Calculated properties

1. TaTiSi2 (P4/mmm): GGA-PBEsol (remark: doubtful) average band velocity magnitude at EF 4.525 10⁵ m/s
2. SnAg3 (Pm-3m): GGA-PBE (remark: doubtful) average band velocity magnitude at EF 11.76 10⁵ m/s
3. In3Rh (Pm-3m): GGA-PBE average band velocity magnitude at EF 4.779 10⁵ m/s
4. In2SbBi (P4mm), at 1.5 GPa: PBE+D3(BJ) (remark: doubtful) average band velocity magnitude at EF 6.706 10⁵ m/s
5. AlCu2Ru (P-3m1), at the lattice parameters of AgCu2Al: r²SCAN (remark: doubtful) average band velocity magnitude at EF 3.020 10⁵ m/s
6. WC-type ZrTe, ε_[0001] = +2.4%, uniaxial: WC average band velocity magnitude at EF 2.612 10⁵ m/s
7. hexagonal close-packed Y: GGA-PBEsol (remark: doubtful) average band velocity magnitude at EF 2.651 10⁵ m/s
8. ZrHfN2 (P-6m2): GGA-PBEsol (remark: doubtful) average band velocity magnitude at EF 4.794 10⁵ m/s
9. SnIn2Au (P-6m2): r²SCAN (remark: doubtful) average band velocity magnitude at EF 10.15 10⁵ m/s
10. CrN (Fm-3m), on the lattice of NbN: revPBE average band velocity magnitude at EF 2.357 10⁵ m/s, spin polarisation in the vicinity of the Fermi level 80.04 %, largest atomic spin magnetic moment 2.749 μB; vs expt.: unstrained CrN (phase not stated): ordered moment = 2.36 μB (for Cr, 4.2 K, low-temperature distorted phase, neutron diffraction)
11. PtZn (Pm-3m): WC (remark: doubtful) average band velocity magnitude at EF 6.226 10⁵ m/s
12. CsCl-type FeTi, at the lattice parameters of TiRu: LDA average band velocity magnitude at EF 3.894 10⁵ m/s, largest atomic spin magnetic moment 0.000 μB
13. D022 VAl3 (I4/mmm), -0.8% uniaxial strain along [110]: r²SCAN average band velocity magnitude at EF 2.260 10⁵ m/s, strain-induced change in total energy 0.918 meV/atom, stress along the uniaxial loading direction (positive for tension) -2.588 GPa
14. Al3Rh (P-6m2): r²SCAN (remark: doubtful) average band velocity magnitude at EF 5.784 10⁵ m/s
15. PtLi (P-6m2): GGA-PBEsol average band velocity magnitude at EF 8.708 10⁵ m/s, shear modulus (VRH average) 57.32 GPa, E_VRH 149.9 GPa, single-crystal elastic constant C11 313.8 GPa, single-crystal elastic constant C12 134.0 GPa, single-crystal elastic constant C13 45.58 GPa
16. MoTiTa (P3m1): GGA-PBEsol (remark: doubtful) average band velocity magnitude at EF 3.225 10⁵ m/s
17. AlRu (Pm-3m), at the lattice parameters of NiAl: GGA-PBEsol (remark: doubtful) average band velocity magnitude at EF 6.470 10⁵ m/s
18. alpha-Mg: r²SCAN average band velocity magnitude at EF 10.45 10⁵ m/s, ħω_p (directional average) 7.349 eV, basal-plane Drude plasma energy ħω_p 7.124 eV, ħω_p,c 7.780 eV, direction-averaged resistivity scaling figure of merit (ρ0λ) 10.49 10⁻¹⁶ Ω m², product of resistivity and electron mean free path in the ab plane 10.93 10⁻¹⁶ Ω m²
19. L10 CuNi (P4/mmm): GGA-PBEsol average band velocity magnitude at EF 2.837 10⁵ m/s, shear modulus (VRH average) 72.54 GPa, E_VRH 193.8 GPa, single-crystal elastic constant C11 319.4 GPa, single-crystal elastic constant C12 104.3 GPa, single-crystal elastic constant C13 168.8 GPa; vs expt.: Cu0.5Ni0.5 (alloy, Fm-3m): Young's modulus = 200 GPa (film, homogeneous annealed foil, (111) texture, in-plane, microtensile test)
20. InCuAg2 (I-4m2), at the lattice parameters of Ag2CuAl: GGA-PBEsol (remark: doubtful) average band velocity magnitude at EF 11.07 10⁵ m/s
21. L12 Ni3Ge (Pm-3m): r²SCAN average band velocity magnitude at EF 1.678 10⁵ m/s, ħω_p (directional average) 1.907 eV, direction-averaged resistivity scaling figure of merit (ρ0λ) 23.81 10⁻¹⁶ Ω m²
22. In2NAs (P-4m2): GGA-PBEsol (remark: doubtful) average band velocity magnitude at EF 2.735 10⁵ m/s
23. CsCl-type OsHf: AM05 (remark: doubtful) average band velocity magnitude at EF 7.035 10⁵ m/s
24. MgGeP2 (P3m1): AM05 average band velocity magnitude at EF 2.555 10⁵ m/s
25. L12 TiPd3: GGA-PBE average band velocity magnitude at EF 2.371 10⁵ m/s
26. VMoN2 (P4/mmm), at 3 GPa: LDA (remark: doubtful) average band velocity magnitude at EF 4.028 10⁵ m/s, largest atomic spin magnetic moment 0.000 μB
27. Ag: GGA-PBEsol average band velocity magnitude at EF 14.12 10⁵ m/s, ħω_p (directional average) 9.206 eV, direction-averaged resistivity scaling figure of merit (ρ0λ) 8.343 10⁻¹⁶ Ω m²; vs expt.: plasma energy = 9.2 eV (Drude plasma energy)
28. NbSiC2 (P3m1): LDA average band velocity magnitude at EF 3.057 10⁵ m/s
29. alpha-Zr: r²SCAN (remark: doubtful) average band velocity magnitude at EF 3.529 10⁵ m/s
30. alpha-NiS (P63/mmc): GGA-PBEsol (remark: doubtful) average band velocity magnitude at EF 3.632 10⁵ m/s
31. Mo3Ta (P4/mmm), at the lattice parameters of WMo3: GGA-PBE average band velocity magnitude at EF 6.719 10⁵ m/s
32. Ag2AuSb (P3m1): SCAN (remark: doubtful) average band velocity magnitude at EF 11.21 10⁵ m/s